Sr5CaO6 in C2/m, monoclinic was studied in rigid-ion Morse (force field), where its unit cell volume (24 atoms) equals 394.0 Å³. Within r2SCAN, Ce2Mn2SiGe in P4mm is found to have a volume of the conventional unit cell of 113.2 Å³ and a number of formula units Z of 1.